Simulation summary

r²SCAN gives TiNbCuAu in P4mm an imaginary part of the interband dielectric function at 3 eV of 16 and an imaginary part of the interband dielectric function at 5 eV of 8.6.
r²SCAN gives Mg5Pt4Sn in P4/mmm, no. 123 an imaginary part of the interband dielectric function at 0.5 eV of 43, an imaginary part of the interband dielectric function at 0.75 eV of 55, an imaginary part of the interband dielectric function at 1 eV of 42, an imaginary part of the interband dielectric function at 1.25 eV of 36, an imaginary part of the interband dielectric function at 1.5 eV of 32 and an imaginary part of the interband dielectric function at 2 eV of 18.